First-principles data

compound, space group, theory, result
AgO6PuSr2, "C2/m, no. 12", r2SCAN+U, occupation n_2p per O atom 4.8; occupied O 2p band center relative to the valence band maximum -3.06 eV
DyK3O7Si2, "P6_3/mcm, no. 193", DFT-r2SCAN, occupation n_2p per O atom 5.2; occupied O 2p band center relative to the valence band maximum -2.12 eV
C8H10Cu2I3NO2, "P-1, no. 2", r2SCAN+rVV10, occupation n_2p per N atom 2.4; occupied N 2p band center relative to the valence band maximum -7.85 eV; occupation n_1s per H atom 0.6; occupied H 1s band center relative to the valence band maximum -7.35 eV; occupation n_3d per Cu atom 9.8; occupied Cu 3d band center relative to the valence band maximum -1.66 eV
Cd2Gd, "P6/mmm, no. 191", DFT-r2SCAN, occupation n_5d per Gd atom 2.7; normalized first moment of the occupied Gd 5d projected density of states about E_F -1.65 eV; occupation n_4f per Gd atom 7.0; normalized first moment of the occupied Gd 4f projected density of states about E_F -5.75 eV; occupation n_4d per Cd atom 9.9; normalized first moment of the occupied Cd 4d projected density of states about E_F -8.96 eV
Bi3InO6, R-3, DFT-r2SCAN, occupation n_6s per Bi atom 1.7; occupied Bi 6s band center relative to the valence band maximum -8.29 eV; occupation n_6p per Bi atom 1.4; occupied Bi 6p band center relative to the valence band maximum -3.54 eV; occupation n_5s per In atom 0.5; occupied In 5s band center relative to the valence band maximum -5.15 eV
Pd5Pt, "Cmmm, no. 65", DFT-r2SCAN, occupation n_4d per Pd atom 9.2; normalized first moment of the occupied Pd 4d projected density of states about E_F -2.67 eV; occupation n_5d per Pt atom 8.9; normalized first moment of the occupied Pt 5d projected density of states about E_F -2.99 eV
Bi2SnS4, C2/m, r2SCAN+rVV10, occupation n_6s per Bi atom 2.0; occupied Bi 6s band center relative to the valence band maximum -10.74 eV; occupation n_6p per Bi atom 2.2; occupation n_5s per Sn atom 1.9; occupied Sn 5s band center relative to the valence band maximum -5.72 eV; occupation n_5p per Sn atom 1.6
Ba3In4Sn7, "C2/m, no. 12", DFT-r2SCAN, occupation n_5s per Sn atom 1.6; normalized first moment of the occupied Sn 5s projected density of states about E_F -7.01 eV; occupation n_5p per Sn atom 2.7; normalized first moment of the occupied Sn 5p projected density of states about E_F -2.77 eV